{"compound": "SrSiF6", "space_group": "No. 148", "method": "DFT-r2SCAN", "elastic constant (C15) [GPa]": 17.5}
{"compound": "AgCuVO4", "space_group": "No. 82", "method": "r²SCAN shifted to the HSE06 gap", "refractive index at long wavelengths": 2.26, "electronic permittivity": 5.13, "refractive index at 589 nm": 2.53, "birefringence at long wavelengths": 0.119, "birefringence at 589 nm": 0.121, "onset of direct absorption at 1 per μm [eV]": 2.61}
{"compound": "Ba2MgC6O6N6", "space_group": "No. 148", "system": "substitutional lithium on the magnesium site (Li_Mg)", "method": "r²SCAN with HSE06 band edges", "remark": "further charges may be stable", "zero phonon line (electron capture at charge 0) [eV]": 4.79, "relaxation energy (electron capture at charge 0) [eV]": 1.06, "mean phonon energy (electron capture at charge 0) [meV]": 118, "classical barrier to nonradiative capture (electron capture at charge 0) [eV]": 3.29, "emission peak if radiative (electron capture at charge 0) [eV]": 3.73, "emission width at 300 K (electron capture at charge 0) [eV]": 0.84}
{"compound": "Rb4Mg3SnCl12", "space_group": "No. 229", "method": "r²SCAN+rVV10", "energy above hull [meV/atom]": 33, "cohesive energy [eV/atom]": 3.52, "density [g/cm³]": 2.98, "formation energy with spin-orbit coupling [eV/atom]": -2.118}
{"compound": "V6CrRu", "space_group": "No. 200", "method": "DFT-r2SCAN", "volume [Å³/atom]": 13.2}
{"compound": "Ba2Zn3Ga4Sn", "space_group": "No. 115", "method": "DFT-r2SCAN", "states at Fermi level with spin-orbit coupling [per eV per atom]": 0.38}
{"compound": "BiMnInO6", "space_group": "No. 163", "method": "r²SCAN+U and HSE06", "highest polar longitudinal frequency [cm-1]": 677}
{"compound": "Li4MnTi3S8", "space_group": "No. 166", "method": "DFT-r2SCAN", "net moment [μB/atom]": 0.00}
{"compound": "Y2Te3", "space_group": "No. 166", "system": "substitutional zirconium on the yttrium site (Zr_Y), in the growth that favours it most", "method": "r²SCAN+rVV10 with HSE06 band edges", "remark": "further charges may be stable", "formation energy with Fermi level in mid gap [eV]": 0.52}
{"compound": "Cu6Zn8Ga", "space_group": "No. 148", "method": "DFT-r2SCAN", "electrons per atom (filled shells, Cu 3d)": 9.8, "band centre from the Fermi level (filled shells, Cu 3d) [eV]": -3.45, "electrons per atom (filled shells, Zn 3d)": 10, "band centre from the Fermi level (filled shells, Zn 3d) [eV]": -7.36, "electrons per atom (filled shells, Ga 4s)": 1.5, "band centre from the Fermi level (filled shells, Ga 4s) [eV]": -6.70}
{"compound": "corundum (Al2O3)", "system": "oxygen divacancy (V_O–V_O)", "method": "DFT-HSE06", "transition level above valence band (+4/+2) [eV]": 2.97, "transition level below conduction band (+4/+2) [eV]": 5.14, "transition level above valence band (+2/+1) [eV]": 3.75, "transition level below conduction band (+2/+1) [eV]": 4.36, "transition level above valence band (+1/0) [eV]": 4.31, "transition level below conduction band (+1/0) [eV]": 3.79}
{"compound": "Hg3BeS4", "space_group": "No. 121", "system": "free carriers (electrons)", "method": "HSE06 + SOC", "highest power factor over relaxation time (300 K) [×10¹⁰ W/(m K² s)]": 1.5, "highest power factor over relaxation time (600 K) [×10¹⁰ W/(m K² s)]": 4.1, "highest power factor over relaxation time (900 K) [×10¹⁰ W/(m K² s)]": 7.3}